PBEsol gives BeZnO2 (C2/m) a volume of the unit cell (24 atoms) of 245.5 Å³ and a volume per atom of 10.23 Å³.